First-principles data

## Ga6Co5 [Immm, orthorhombic]
r²SCAN results
remark: metallic, and in good metals electrons carry most of the heat
B/G: 1.93
vl: 5.45 km s⁻¹
transverse speed of sound: 3.02 km s⁻¹
Debye velocity: 3.36 km s⁻¹
θ_Debye: 433 K
κph,min: 1.2 W/(m·K)

## SrHPO3·H2O [P2_1/c, monoclinic]
r2SCAN+rVV10 results
B/G: 3.97
vl: 4.43 km s⁻¹
transverse speed of sound: 1.92 km s⁻¹
Debye velocity: 2.17 km s⁻¹
θ_Debye: 289 K
κph,min: 0.92 W/(m·K)

## TaGaBi2O7 [Imma, orthorhombic]
r²SCAN results
B/G: 2.43
vl: 5.55 km s⁻¹
transverse speed of sound: 2.86 km s⁻¹
Debye velocity: 3.20 km s⁻¹
θ_Debye: 407 K
κph,min: 1.1 W/(m·K)

## Zr5CaN6 [C2/m, monoclinic]
r²SCAN results
remark: metallic, and in good metals electrons carry most of the heat
B/G: 1.44
vl: 8.36 km s⁻¹
transverse speed of sound: 5.02 km s⁻¹
Debye velocity: 5.55 km s⁻¹
θ_Debye: 716 K
κph,min: 1.9 W/(m·K)